Simulation summary

| Crystal | Space group | Theory | Result |
|---|---|---|---|
| VNbN2 | P-3m1 | MACE-MPA-0 (machine-learned potential) | cell volume 39.74 Å³; number of formula units Z 1 |
| chromium palladium nickel phosphide (Cr2PdNi3P3) | Amm2 | HSE06 | conventional cell volume 217.9 Å³; number of formula units Z 2 |
| LuNiB4 | Pbam | PBE | unit-cell volume 222.7 Å³; number of formula units Z 4; volume per atom 9.280 Å³ |
| Li2MgPb intermetallic | Fm-3m | PBEsol | unit cell volume 306.0 Å³; number of formula units Z 4 |
| molybdenum niobium nitride (MoNb2N3) | P-3m1 | PBE | volume of the conventional unit cell (12 atoms) 127.1 Å³; volume per atom 10.59 Å³ |
| Ti | Fm-3m | LDA | unit cell volume 64.49 Å³; number of atoms in the cell 4 |
| Cd1 O2 P1 Se1 | C2/m | rVV10 | volume of the unit cell 377.7 Å³; number of atoms in the cell 20; volume per atom 18.89 Å³ |
| strontium indium arsenide (SrInAs) | P-6m2 | LDA | unit-cell volume (Z = 1) 80.17 Å³ |